Task: estimate the r²SCAN+rVV10 result for PdHg (101) on Ag2SO4 (001).
Answer: shortest film–substrate distance 2.32 Å and dipole-induced potential shift at the interface -0.74 eV

Task: estimate the r²SCAN+rVV10 result for hexagonal C (0001) on HfS2 (0001).
Answer: shortest film–substrate distance 3.38 Å and dipole-induced potential shift at the interface -1.08 eV